DFT results

r²SCAN run on yttrium cobalt oxide (Y3CoO) in Pnma finished: average volume per atom = 20 Å3/atom
r2SCAN+rVV10 run on ordered Ba0.5Ca0.5LaSe2 in P2/m finished: ρ × λ (worst axis) = 25.2 ×10⁻¹⁶ Ω m²